* potassium alanate (KAlH<sub>4</sub>) (Pnma): r²SCAN energy above the ground-state hull 0.0 meV atom⁻¹, cohesive energy E<sub>c</sub> 2.57 eV atom⁻¹, volumetric mass density 1.28 g/cm^3 [experimental value: density 1.24 g/cm³]
* Bi1 O4 Y1 (C2/c): r²SCAN highest infrared-active longitudinal optical mode frequency 651 cm⁻¹